Simulation summary

| Crystal | Space group | Functional | Remark | Magnetic moment [μB/formula unit] |
|---|---|---|---|---|
| thallium molybdenum fluoride (Tl2MoF5) | C2/c | hybrid DFT (HSE06) | - | 0.00 |
| Ba4Ca3MgSi4 | Pm | DFT (r2SCAN) | - | 0.00 |
| Be1 F1 H1 | Cmce | r2SCAN+rVV10 | - | 0.00 |
| CsCrCl3 | C2/m | DFT (PBE) | not the ground state | 4.0 |